Computed values

formula & space group & theory & elastic stiffness coefficient c$_{11}$ [GPa] & elastic stiffness coefficient c$_{12}$ [GPa] & elastic stiffness coefficient c$_{13}$ [GPa] & elastic stiffness coefficient c$_{33}$ [GPa] & elastic stiffness coefficient c$_{44}$ [GPa] \\
\hline
SrTiBr$_{6}$ & R$\bar{3}$m & PET-MAD-S 1.6 (machine-learned potential) & 11.95 & 4.31 & 5.41 & 53.81 & 4.82 \\